Simulation summary

formula; space group; theory; result
AgAuCaO2; C2/c; DFT (PBEsol); "unit cell volume 332.3 Å³; number of formula units Z 4"
Fe4Rh4Pd5; I4/m; r2SCAN meta-GGA; "cell volume V 364.0 Å³; number of formula units Z 2"
InGaSTe; P3m1; rev-vdW-DF2; "volume of the conventional unit cell 229.8 Å³; number of formula units Z 2"
RuPt; P4/mmm; AM05; "unit cell volume (2 atoms) 28.22 Å³; volume per atom 14.11 Å³"
Sr3Re2O9; R-3m; r2SCAN meta-GGA; unit cell volume (hexagonal axes, Z = 3) 530.0 Å³
Ca2Ho3Se6; C2/m; r2SCAN+rVV10; "unit cell volume 574.2 Å³; number of formula units Z 2"
MgHfIrAl; F-43m; r2SCAN meta-GGA; volume of the conventional unit cell (16 atoms) 260.5 Å³
KZnSb; P-6m2; HSE06 hybrid DFT; unit-cell volume (Z = 1) 96.30 Å³
CeCdAsN; P4/nmm; r2SCAN meta-GGA; "unit-cell volume 156.6 Å³; number of atoms in the cell 8"
PbZnTe2; I4/mcm; r2SCAN+SOC; "conventional cell volume 459.0 Å³; number of formula units Z 4"
CaN4; I4/mmm; r2SCAN meta-GGA; "volume of the conventional unit cell 134.8 Å³; number of atoms in the cell 10"
PdPt3S4; C2/m; DFT (PBEsol); "volume of the unit cell 265.8 Å³; number of atoms in the cell 16"
Li2PtAl; F-43m; DFT (PBEsol); "unit cell volume (16 atoms) 215.3 Å³; volume per atom 13.45 Å³"
InAl3As2P2; P3m1; PET-OMAD-S (machine-learned potential); conventional cell volume (8 atoms) 182.9 Å³
SrF2; Pnma; PET-OMAD-S (machine-learned potential); "cell volume V (12 atoms) 173.7 Å³; volume per atom 14.47 Å³"
Li2TiAg3; P4/nmm; r2SCAN meta-GGA; unit cell volume (12 atoms) 207.5 Å³
KLaHf2O6; Amm2; DFT (PBE); "unit cell volume 282.0 Å³; number of formula units Z 2; volume per atom 14.10 Å³"
Ti7Nb2N9; R-3m; r2SCAN meta-GGA; "cell volume V (hexagonal axes, Z = 3) 526.5 Å³; volume per atom 9.750 Å³"
BaAu2Sn2; I4/mmm; HSE12s; "unit cell volume 266.2 Å³; number of atoms in the cell 10"
Hf3BeIn; Pm-3m; r2SCAN meta-GGA; cell volume (Z = 1) 102.3 Å³
SrPtH3; Pm-3m; DFT (PBEsol); unit cell volume (5 atoms) 55.00 Å³
Ca2Ge; Pnma; HSE06+D3; "volume of the unit cell 315.4 Å³; number of formula units Z 4"
BaSr3Sn2Te6; P1; PET-MAD-S 1.6 (machine-learned potential); unit-cell volume (12 atoms) 446.2 Å³
Fe3RhAs4; Pm; r2SCAN meta-GGA; unit cell volume (Z = 1) 117.5 Å³
LiLaSb2; P4/nmm; DFT (PBEsol); unit cell volume (8 atoms) 204.8 Å³
YAl4; Imma; r2SCAN meta-GGA; unit cell volume (Z = 4) 377.0 Å³
ZnCdGa4Se8; C2; PET-OMat-S+D3(BJ) (machine-learned potential); "unit-cell volume (28 atoms) 690.4 Å³; volume per atom 24.66 Å³"
RbLuZnS3; Cmcm; r2SCAN+rVV10; "volume of the unit cell 584.4 Å³; number of formula units Z 4"
Ta6W5Ru; Immm; r2SCAN meta-GGA; "volume of the conventional unit cell 398.5 Å³; number of atoms in the cell 24"
InB3N2As2; Pmm2; DFT-LDA; "volume of the conventional unit cell 111.0 Å³; number of formula units Z 1"
WMoS2Se2; Pmc21; rev-vdW-DF2; "unit-cell volume 233.1 Å³; number of formula units Z 2; volume per atom 19.43 Å³"
RuNbO4; P-421m; HSE06 hybrid DFT; cell volume V (12 atoms) 131.0 Å³